Computed values

compound, symmetry, system, functional, remark, result
Sr₆Mn₅O₁₅, R32, T = 300 K, r2SCAN+U, -, lattice thermal conductivity 2.0 W/(m K); isotopically pure lattice thermal conductivity 2.0 W/(m K); lattice thermal conductivity in 100 nm grains 1.8 W/(m K); lattice thermal diffusivity 0.80 mm²/s; isochoric heat capacity 2.55 MJ/(m³ K); heat capacity weighted anharmonic linewidth percent of frequency 3.6
PtNiCuAl₃, Amm2, -, DFT-PBEsol, -, bulk modulus 157 GPa
MgBeCd₂Te₄, P3m1, fixed MgBeZn₂Te₄ cell, PET-MAD-S 1.6 (machine-learned potential), -, bulk modulus 64 GPa
RbSO₃F, Pnma, -, r2SCAN shifted to the HSE06 gap, -, onset of direct absorption at 1 per μm 8.73 eV; theoretical onset above band gap 1.38 eV; onset of direct absorption at 10 per μm 9.81 eV; direct absorption at 589 nm 0.00 per μm; efficiency of an ideal solar cell 0.5 μm thick by direct absorption 0.0 %
Cd5HgS2Te4, P3m1, -, Stillinger-Weber (force field), -, bulk modulus 47 GPa
Pd₂InSn, Fm3̄m, -, DFT-r2SCAN, -, root-mean-square Fermi velocity 9.71 10⁵ m/s; plasma frequency along a 6.52 eV; plasma frequency along b 6.52 eV; plasma frequency along c 6.52 eV
Ca₂PoF₂, I4/mmm, -, DFT-HSE06, -, theoretical least direct gap 2.80 eV; theoretical band gap with spin-orbit coupling 1.65 eV; theoretical least direct gap with spin-orbit coupling 2.08 eV
V6Au, R-3, -, DFT-r2SCAN, -, mean Bader basin volume (V) 12.6 Å³; mean Bader basin volume (Au) 21.0 Å³
CrSi2-type TaGe₂, -, -, DFT-HSE06, -, lowest optical phonon at the zone centre (negative if imaginary) 81.31 cm⁻¹
PbCuTe₂O₇, Pbcm, -, r2SCAN+U, -, mean Bader basin volume (Pb) 21.7 Å³; mean Bader basin volume (Cu) 10.2 Å³; mean Bader basin volume (Te) 13.0 Å³; mean Bader basin volume (O) 13.2 Å³
Mn4Si7, P-4c2, "Si 2p core level, reference: silicon, in space group 227", DFT-r2SCAN, -, binding energy from the valence band top 99.07 eV; binding energy shift 0.28 eV; initial state part of the shift 0.40 eV; screening part of the shift -0.12 eV
BaSrCa₂Se₄, P2/m, T = 600 K, r2SCAN+rVV10, -, cubic forces at classical thermal displacements percent of harmonic 25; four phonon percent of heat carrying phonons scattering 15; tunnelling percent of conductivity 8
wurtzite CdS, P63mc, -, a fit to the RPA's screening (on r2SCAN's bands), -, inverse range of the screening 1.22 Å⁻¹
Ba2CoN2, C2/m, -, DFT-r2SCAN, -, energy above hull 45 meV/atom; cohesive energy 4.23 eV/atom; density 5.88 g/cm³
Ni₂IrPt, R3̄m, -, r2SCAN + spin-orbit coupling, -, "orbital moments (spins along c, Pt) 0.025 μB"
YCu₂GaAl, P4/nmm, -, DFT-r2SCAN, -, unscreened plasma energy of free electrons 5.99 eV; lowest plasmon 14.26 eV; plasmonic quality −ε1/ε2 at 633 nm 1.0; sunlight absorbed by an opaque piece 34 %; daylight through a 10 nm film 45 %; width of hyperbolic range 0.00 eV
BaAg2SiTe4, I222, (010) surface, DFT-r2SCAN, -, surface ionization energy 5.0 eV
MgRuPtGa, F4̄3m, -, DFT-r2SCAN, -, absorption of a small sphere in water (400 to 700 nm) 19 μm²/μm³; absorption of a small sphere in water (700 to 1350 nm) 8.1 μm²/μm³
Hg₂SnSiAs₄, I4̄, hole carriers, r2SCAN + spin-orbit coupling, "The undoped crystal's own electrons and holes change the coefficient by 10 μV/K or more up to 10¹⁹ per cm³ at 300 K, up to 10²⁰ at 600 K and up to 10²⁰ at 900 K, and the second set's often at heavier doping and lower temperature too. Those values, of which some even have their sign reversed, hang on the gap, and on giving electrons and holes the same relaxation time. r2SCAN usually makes a gap too narrow", highest power factor over relaxation time (300 K) 8.8 ×10¹⁰ W/(m K² s); highest power factor over relaxation time (600 K) 31 ×10¹⁰ W/(m K² s); highest power factor over relaxation time (900 K) 53 ×10¹⁰ W/(m K² s)
MoO₂, Pa3̄, -, DFT-HSE06, -, net magnetic moment 0.7 μB/atom
alpha-quartz SiO₂, P3₂21, boron-germanium pair (B(Si)–Ge(Si)), DFT-HSE06, -, net spin moment (charge 0) 1 μB
rhombohedral LaGaO3, R-3c, O vacancy, r2SCAN with HSE06 band edges, -, zero phonon line (hole capture at charge +1) 3.38 eV; relaxation energy (hole capture at charge +1) 1.07 eV; mean phonon energy (hole capture at charge +1) 47 meV; lower bound on the Huang Rhys factor (hole capture at charge +1) 22.5; classical barrier to nonradiative capture (hole capture at charge +1) 1.25 eV; emission peak if radiative (hole capture at charge +1) 2.31 eV
C₁₂H₈Br₂HgN₄, P1̄, -, r2SCAN+rVV10, -, mean Bader charge (Hg) 0.79 e; mean Bader charge (C) 0.36 e; mean Bader charge (N) -1.29 e; mean Bader charge (H) 0.11 e; mean Bader charge (Br) -0.45 e
PrEuCuS₃, Pnma, -, DFT-r2SCAN, -, elastic constant (C44) 44.9 GPa; elastic constant (C55) 47.0 GPa; elastic constant (C66) 34.5 GPa
MnPd9Cu2, P4/mmm, -, DFT-r2SCAN, -, magnetisation 0.41 T; spin polarisation at Fermi level -16 %
BiRu₂O₆(0001) slab, P3̄1m, "Bi-terminated, with 3 O beneath, from the bulk band edges", DFT-r2SCAN, -, surface ionization energy 2.8 eV
mullite-type Al₅O₆(BO₃), -, -, DFT-r2SCAN, signs depend on the cell's orientation, electrons' part of the Pockels coefficient (r23) -0.14 pm/V; electrons' part of the Pockels coefficient (r13) 0.17 pm/V; electrons' part of the Pockels coefficient (r51) 0.17 pm/V; electrons' part of the Pockels coefficient (r42) -0.14 pm/V; electrons' part of the Pockels coefficient (r33) 0.01 pm/V
CoRu₆, R3̄m, -, vdW-DF2, -, net magnetic moment 0.1 μB/atom
AgAuSe, P2₁, -, r2SCAN+rVV10, -, bulk over shear modulus 2.51; longitudinal sound speed 2.50 km/s; transverse sound speed 1.27 km/s; mean sound speed 1.43 km/s; Debye temperature 150 K; minimum lattice thermal conductivity 0.35 W/(m K)
Tl₃CeSc₂S₆, C2/m, -, r2SCAN+rVV10, -, site moments (Ce) 0.99 μB
Mn₂Pd₃Pt₂, C2/m, -, r2SCAN + spin-orbit coupling, -, magnetic anisotropy constant 5.02 MJ/m³; magnetic anisotropy energy 1.6 meV per magnetic atom
Fm-3m YSe(100) on I4/mmm In(101), -, -, r2SCAN+rVV10, -, work of separation 1.02 J/m²; shortest distance across 3.16 Å; contact potential -1.10 eV